{"formula": "UTa3O10", "sg": "Fddd", "xc": "r2SCAN+U", "a-axis electron effective mass [mₑ]": 9.9}
{"formula": "Cd3SrBr8", "sg": "R-3m", "xc": "r2SCAN+rVV10", "ab-plane effective electron mass [mₑ]": 0.32, "effective electron mass in the c direction [mₑ]": 0.35}
{"formula": "AlBaSbS4", "sg": "P2_1/m", "xc": "r2SCAN+rVV10", "electron effective mass along b [mₑ]": 0.63, "electron mass 2° off the [101] direction [mₑ]": 1.0, "electron mass 9° off the [10−1] direction [mₑ]": 9.3}
{"formula": "Sc2Pr2BaO7", "sg": "P4_2/mnm", "xc": "r2SCAN", "ab-plane effective electron mass [mₑ]": 0.57, "effective electron mass in the c direction [mₑ]": 15}